First-principles data

When Al₂GeBr₈ (C2/m) is calculated with r²SCAN+rVV10, the mean Bader charge (Al) is 2.36 e, the mean Bader charge (Ge) is 1.02 e and the mean Bader charge (Br) is -0.72 e. We ran r²SCAN on GaAg₃Ba (Fmm2) and found that its mean Bader charge (Ba) is 1.31 e, its mean Bader charge (Ag) is -0.42 e and its mean Bader charge (Ga) is -0.04 e. When SnZn₂Au (Cm) is calculated with r²SCAN, the mean Bader charge (Au) is -0.84 e, the mean Bader charge (Zn) is 0.28 e and the mean Bader charge (Sn) is 0.28 e. When Nb₂Rb₃S₁₁ (P2₁/c) is calculated with r²SCAN+rVV10, the mean Bader charge (Rb) is 0.85 e, the mean Bader charge (Nb) is 1.94 e and the mean Bader charge (S) is -0.58 e. We ran r²SCAN+rVV10 on TbCaKBr₆ (P-31c) and found that its mean Bader charge (K) is 0.86 e, its mean Bader charge (Ca) is 1.56 e, its mean Bader charge (Tb) is 2.04 e and its mean Bader charge (Br) is -0.74 e. When Au₂La₄O (Cmce) is calculated with r²SCAN, the mean Bader charge (La) is 1.39 e, the mean Bader charge (Au) is -2.06 e and the mean Bader charge (O) is -1.45 e. When ordered Rb₀.₆Na₀.₄I₀.₆Cl₀.₄ (I4/mmm) is calculated with r²SCAN+rVV10, the mean Bader charge (Rb) is 0.83 e, the mean Bader charge (Na) is 0.88 e, the mean Bader charge (I) is -0.83 e and the mean Bader charge (Cl) is -0.88 e. We ran r²SCAN on V12FeCo3 (Pmmm) and found that its mean Bader charge (V) is 0.53 e, its mean Bader charge (Fe) is -1.49 e and its mean Bader charge (Co) is -1.62 e.